Crystal, Space group, Theory, CIE L*, CIELAB a*, "CIELAB b* (+ yellow, − blue)", C* value in CIELAB color space
Fe2P-type Pt2Ge, No. 189, r²SCAN, 81, -2, 3, 3
Y4MgGa12, No. 229, r²SCAN, 86, 0.00, 1, 1
ErNi2P2, No. 139, r²SCAN, 72, 3, 0.00, 3
IrCuAg, No. 129, r²SCAN, 86, -1, 3, 3
La2ZnSi3, No. 187, r²SCAN, 77, 1, 1, 1
AgPdTe, No. 129, r²SCAN, 61, -5, -19, 20
MgNi6Sn6, No. 191, r²SCAN, 76, 3, 2, 4
Mg8Ir2Sn, No. 71, r²SCAN, 79, 0.00, -3, 3